Calculated properties

GaPd₃Sc₂ (P3̄m1) by r2SCAN meta-GGA → bare conduction-electron plasma energy Ep 4.37 eV, minimum unscreened ħω_p over polarizations 4.21 eV, lowest plasmon frequency 12.31 eV, localized surface plasmon resonance quality factor −ε1/ε2 at 633 nm 0.81, opaque-surface solar absorptance α_sol 39 %, daylight transmission at 10 nm thickness 54 %
Ba₃Bi₂LaO₉ (P3̄m1) by r2SCAN meta-GGA → bare conduction-electron plasma energy Ep 1.86 eV, minimum unscreened ħω_p over polarizations 1.06 eV, lowest plasmon frequency 0.91 eV, interband transition threshold 1.53 eV, transparency window width above the plasmon energy 0.62 eV, opaque-surface solar absorptance α_sol 81 %
MgPdPt (P63/mmc) by r2SCAN meta-GGA → bare conduction-electron plasma energy Ep 4.33 eV, minimum unscreened ħω_p over polarizations 3.79 eV, localized surface plasmon resonance quality factor −ε1/ε2 at 633 nm 0.15, opaque-surface solar absorptance α_sol 38 %, daylight transmission at 10 nm thickness 25 %, spectral width of the indefinite-permittivity range 0.00 eV
Ge₂Sn₃Te₆ (R3̄m) by r2SCAN+rVV10 → bare conduction-electron plasma energy Ep 2.84 eV, minimum unscreened ħω_p over polarizations 2.14 eV, lowest plasmon frequency 15.64 eV, opaque-surface solar absorptance α_sol 44 %, daylight transmission at 10 nm thickness 9 %, spectral width of the indefinite-permittivity range 0.00 eV
AlNb₁₄Ti (P4/mmm) by r2SCAN meta-GGA → bare conduction-electron plasma energy Ep 5.52 eV, minimum unscreened ħω_p over polarizations 5.40 eV, lowest plasmon frequency 20.63 eV, localized surface plasmon resonance quality factor −ε1/ε2 at 633 nm 0.54, opaque-surface solar absorptance α_sol 31 %, daylight transmission at 10 nm thickness 24 %
Ba2Pd6AgGe (C2/m) by r2SCAN meta-GGA → bare conduction-electron plasma energy Ep 3.20 eV, minimum unscreened ħω_p over polarizations 2.71 eV, opaque-surface solar absorptance α_sol 49 %, daylight transmission at 10 nm thickness 25 %, spectral width of the indefinite-permittivity range 0.00 eV, average interband ε₂ between 800 and 2500 nm 19
IrNiSi (Pnma) by r2SCAN meta-GGA → bare conduction-electron plasma energy Ep 3.06 eV, minimum unscreened ħω_p over polarizations 2.76 eV, lowest plasmon frequency 23.33 eV, localized surface plasmon resonance quality factor −ε1/ε2 at 633 nm 0.06, opaque-surface solar absorptance α_sol 42 %, daylight transmission at 10 nm thickness 22 %
GaRh₂Sc₆ (Immm) by r2SCAN meta-GGA → bare conduction-electron plasma energy Ep 1.56 eV, minimum unscreened ħω_p over polarizations 1.32 eV, lowest plasmon frequency 12.90 eV, localized surface plasmon resonance quality factor −ε1/ε2 at 633 nm 0.12, opaque-surface solar absorptance α_sol 43 %, daylight transmission at 10 nm thickness 26 %